First-principles data

Crystal	Symmetry	Theory	Remark	Average linear thermal expansion coefficient at room temperature [10⁻⁶/K]
SbNO	I2_12_12_1	DFT (PBEsol)	doubtful: two programs disagree under PBEsol	1.161